DFT results

## PtNi2Se6 (C2/m)
r2SCAN+rVV10 results
unit cell volume (18 atoms): 341.3 Å³

## Fe3Al2Si4 (Cmcm)
LAK results
unit cell volume: 452.5 Å³
number of atoms in the cell: 36

## Cd2Re3Mn3Ge4 (Cmmm)
r2SCAN+rVV10 results
unit cell volume: 419.9 Å³
number of atoms in the cell: 24

## Co3ZnF8 (C222)
r2SCAN+U results
unit cell volume (24 atoms): 314.6 Å³

## SnC (P63mc)
PET-OMat-S (machine-learned potential) results
unit cell volume (12 atoms): 196.8 Å³

## thortveitite-type YDS
PBEsol results
unit cell volume (Z = 2): 285.1 Å³

## CuMgO2 (Amm2)
r2SCAN results
unit cell volume: 86.33 Å³
number of atoms in the cell: 8

## HfAgRbTe3 (P2_1/m)
PBEsol results
unit cell volume: 374.5 Å³
number of formula units Z: 2

## B1 zirconium mononitride
r2SCAN results
unit cell volume: 96.57 Å³
number of atoms in the cell: 8

## spinel CdIn2O4 (Fd-3m)
PET-MAD-S 1.6 (machine-learned potential) results
unit cell volume: 776.9 Å³
number of atoms in the cell: 56

## NbRhSb (F-43m)
AM05 results
remark: doubtful
unit cell volume (12 atoms): 231.6 Å³

## AlCuNb (Imma)
MACE-MPA-0 (machine-learned potential) results
unit cell volume: 176.7 Å³
number of atoms in the cell: 12
volume per atom: 14.72 Å³

## CsCl-type LiAu
PET-MAD-S 1.6 (machine-learned potential) results
unit cell volume: 29.99 Å³
number of formula units Z: 1
volume per atom: 15.00 Å³

## HfZnCuLiS4 (P222)
PBEsol results
unit cell volume: 159.3 Å³
number of formula units Z: 1
volume per atom: 19.92 Å³

## Zr3GeO8 (I-42m)
MACE-MPA-0+D3(BJ) (machine-learned potential) results
unit cell volume (24 atoms): 269.4 Å³

## BeK4P2 (R-3m)
PBEsol+D3(BJ) results
unit cell volume (hexagonal axes, Z = 3): 618.3 Å³
volume per atom: 29.44 Å³